DFT results

- Na2HgO2 (I4/mmm), interstitial Hg, in the growth that favours it most: r2SCAN with HSE06 band edges (remark: further charges may be stable) formation energy in the 0 charge state with the Fermi level at the valence band maximum 2.74 eV
- SnBa3TeS4 (Cmcm), S_Te center, in the growth that favours it most: r2SCAN+rVV10 with HSE06 band edges formation energy in the 0 charge state with the Fermi level at the valence band maximum 0.31 eV, formation energy in the -1 charge state with the Fermi level at the valence band maximum 3.29 eV
- beta-TeO3, N_O center, in equilibrium with the phases into which the crystal would decompose: r2SCAN with HSE06 band edges formation energy in the +3 charge state with the Fermi level at the valence band maximum 0.44 eV, formation energy in the +2 charge state with the Fermi level at the valence band maximum 1.51 eV, formation energy in the 0 charge state with the Fermi level at the valence band maximum 4.84 eV, formation energy in the -1 charge state with the Fermi level at the valence band maximum 7.69 eV
- MoTeO6 (R-3), Co on Mo's site, in equilibrium with the phases into which the crystal would decompose: r2SCAN with HSE06 band edges (remark: further charges may be stable) formation energy in the +2 charge state with the Fermi level at the valence band maximum 1.54 eV, formation energy in the 0 charge state with the Fermi level at the valence band maximum 4.26 eV, formation energy in the -1 charge state with the Fermi level at the valence band maximum 5.54 eV, formation energy in the -2 charge state with the Fermi level at the valence band maximum 7.05 eV
- rhombohedral Ca3SiO5, O_i center, in the growth that favours it most: r2SCAN with HSE06 band edges (remark: further charges may be stable; The perfect crystal gains by a distortion that a defect or a carrier set off in another calculation, so it is probably unstable at 0 K, and these numbers are for the undistorted form) formation energy in the 0 charge state with the Fermi level at the valence band maximum 1.51 eV, formation energy in the -1 charge state with the Fermi level at the valence band maximum 3.83 eV, formation energy in the -2 charge state with the Fermi level at the valence band maximum 5.67 eV
- SnTiCa2Si2O10 (P-1), V_Si center, in the growth that favours it most: r2SCAN with HSE06 band edges (remark: further charges may be stable) formation energy in the +4 charge state with the Fermi level at the valence band maximum 0.78 eV, formation energy in the +3 charge state with the Fermi level at the valence band maximum 0.71 eV, formation energy in the +2 charge state with the Fermi level at the valence band maximum 1.97 eV, formation energy in the +1 charge state with the Fermi level at the valence band maximum 3.73 eV, formation energy in the 0 charge state with the Fermi level at the valence band maximum 5.81 eV, formation energy in the -1 charge state with the Fermi level at the valence band maximum 7.89 eV
- rock-salt AlN, V_N center, in the growth that favours it most: r2SCAN with HSE06 band edges formation energy in the +3 charge state with the Fermi level at the valence band maximum -3.05 eV, formation energy in the +2 charge state with the Fermi level at the valence band maximum -2.31 eV, formation energy in the +1 charge state with the Fermi level at the valence band maximum -0.99 eV, formation energy in the 0 charge state with the Fermi level at the valence band maximum 3.82 eV, formation energy in the -1 charge state with the Fermi level at the valence band maximum 8.99 eV, formation energy in the -2 charge state with the Fermi level at the valence band maximum 14.10 eV
- Rh2O3(II)-type In2O3, Zr_In center, in the growth that favours it most: r2SCAN with HSE06 band edges (remark: Its formation energy is below zero at every Fermi level, so either the crystal takes up this defect in bulk, or a competing phase that would limit it isn't listed) formation energy in the +1 charge state with the Fermi level at the valence band maximum -2.69 eV, formation energy in the 0 charge state with the Fermi level at the valence band maximum -0.22 eV
- TaBa3NaO6 (R-3c), Na_Ba center, in the growth that favours it most: r2SCAN with HSE06 band edges formation energy in the +1 charge state with the Fermi level at the valence band maximum 0.90 eV, formation energy in the -1 charge state with the Fermi level at the valence band maximum 2.33 eV
- ScY3O6 (R-3), O_i center, in the growth that favours it most: r2SCAN with HSE06 band edges formation energy in the +2 charge state with the Fermi level at the valence band maximum 1.09 eV, formation energy in the +1 charge state with the Fermi level at the valence band maximum 1.09 eV, formation energy in the 0 charge state with the Fermi level at the valence band maximum 1.98 eV, formation energy in the -1 charge state with the Fermi level at the valence band maximum 4.84 eV, formation energy in the -2 charge state with the Fermi level at the valence band maximum 6.85 eV
- CuBiOSe (P4/nmm), N_Se center, in the growth that favours it most: r2SCAN with HSE06 band edges formation energy in the 0 charge state with the Fermi level at the valence band maximum 3.60 eV, formation energy in the -1 charge state with the Fermi level at the valence band maximum 3.97 eV
- CdAg2SiTeSe3 (Cm), Al_Si center, in the growth that favours it most: r2SCAN+rVV10 with HSE06 band edges formation energy in the 0 charge state with the Fermi level at the valence band maximum 0.73 eV, formation energy in the -1 charge state with the Fermi level at the valence band maximum 0.79 eV
- SnZnSb2 (I-42d), Sb_i center, in the growth that favours it most: r2SCAN+rVV10 with HSE06 band edges (remark: further charges may be stable) formation energy in the 0 charge state with the Fermi level at the valence band maximum 2.54 eV, formation energy in the -1 charge state with the Fermi level at the valence band maximum 3.00 eV, formation energy in the -2 charge state with the Fermi level at the valence band maximum 3.68 eV, formation energy in the -3 charge state with the Fermi level at the valence band maximum 4.40 eV
- TeO2 (Fdd2), Mn_Te center, in the growth that favours it most: r2SCAN with HSE06 band edges formation energy in the +3 charge state with the Fermi level at the valence band maximum 0.38 eV, formation energy in the -1 charge state with the Fermi level at the valence band maximum 3.66 eV, formation energy in the -2 charge state with the Fermi level at the valence band maximum 6.12 eV, formation energy in the -3 charge state with the Fermi level at the valence band maximum 10.34 eV
- Bi4Mg5Ba (P-3m1), Cr_Mg center, site 2d at 1/3 2/3 0.2, in the growth that favours it most: r2SCAN+rVV10 with HSE06 band edges formation energy in the +2 charge state with the Fermi level at the valence band maximum 1.66 eV, formation energy in the +1 charge state with the Fermi level at the valence band maximum 1.17 eV, formation energy in the 0 charge state with the Fermi level at the valence band maximum 1.18 eV, formation energy in the -1 charge state with the Fermi level at the valence band maximum 1.48 eV
- La2ZnPdO6 (P21/c), Zr on La's site, in equilibrium with the phases into which the crystal would decompose: r2SCAN with HSE06 band edges (remark: further charges may be stable) formation energy in the +1 charge state with the Fermi level at the valence band maximum 0.24 eV
- RhPSe (P2_13), S_Se center, in the growth that favours it most: r2SCAN with HSE06 band edges formation energy in the 0 charge state with the Fermi level at the valence band maximum 0.23 eV
- y-Y2Si2O7, C_O center, site 2e at 0.99 0.25 0.34, in the growth that favours it most: r2SCAN with HSE06 band edges (remark: further charges may be stable) formation energy in the +4 charge state with the Fermi level at the valence band maximum -6.42 eV, formation energy in the +3 charge state with the Fermi level at the valence band maximum -3.52 eV, formation energy in the +2 charge state with the Fermi level at the valence band maximum -1.10 eV, formation energy in the +1 charge state with the Fermi level at the valence band maximum 2.12 eV, formation energy in the 0 charge state with the Fermi level at the valence band maximum 4.43 eV, formation energy in the -1 charge state with the Fermi level at the valence band maximum 7.92 eV
- CdZn3O4 (Pmn21), interstitial Zn, in the growth that favours it most: r2SCAN with HSE06 band edges (remark: further charges may be stable) formation energy in the 0 charge state with the Fermi level at the valence band maximum 2.41 eV
- Sc2C3N6 (R-3c), S_N center, in equilibrium with the phases into which the crystal would decompose: r2SCAN with HSE06 band edges formation energy in the +1 charge state with the Fermi level at the valence band maximum -0.21 eV, formation energy in the 0 charge state with the Fermi level at the valence band maximum 3.11 eV, formation energy in the -1 charge state with the Fermi level at the valence band maximum 6.17 eV, formation energy in the -2 charge state with the Fermi level at the valence band maximum 10.38 eV, formation energy in the -3 charge state with the Fermi level at the valence band maximum 15.03 eV
- InSiO3 (P-31m), In vacancy, in the growth that favours it most: r2SCAN with HSE06 band edges formation energy in the +3 charge state with the Fermi level at the valence band maximum 5.68 eV, formation energy in the +2 charge state with the Fermi level at the valence band maximum 4.82 eV, formation energy in the 0 charge state with the Fermi level at the valence band maximum 6.04 eV, formation energy in the -1 charge state with the Fermi level at the valence band maximum 7.83 eV, formation energy in the -2 charge state with the Fermi level at the valence band maximum 9.96 eV, formation energy in the -3 charge state with the Fermi level at the valence band maximum 13.30 eV
- ScBiO3 (R3c), H_i center, in the growth that favours it most: r2SCAN with HSE06 band edges formation energy in the +1 charge state with the Fermi level at the valence band maximum -1.43 eV, formation energy in the -1 charge state with the Fermi level at the valence band maximum 4.81 eV
- CdAg2SiTe4 (I-42m), V_Cd center, in the growth that favours it most: r2SCAN+rVV10 with HSE06 band edges (remark: further charges may be stable) formation energy in the +2 charge state with the Fermi level at the valence band maximum 2.00 eV, formation energy in the -1 charge state with the Fermi level at the valence band maximum 1.43 eV, formation energy in the -2 charge state with the Fermi level at the valence band maximum 1.65 eV
- Sr3B2S6 (C2/c), Mn_Sr center, site 8f at 0.16 0.49 0.59, in the growth that favours it most: r2SCAN with HSE06 band edges formation energy in the -1 charge state with the Fermi level at the valence band maximum 3.45 eV, formation energy in the -2 charge state with the Fermi level at the valence band maximum 6.58 eV, formation energy in the -3 charge state with the Fermi level at the valence band maximum 10.14 eV